DFT results

formula & symmetry & functional & max. polar LO freq. [1/cm] \\
\hline
Ba4 O26 Ti11 & P1, #1 & r²SCAN & 920 \\
Mg4 O9 V2 & P-3c1, #165 & r²SCAN & 823 \\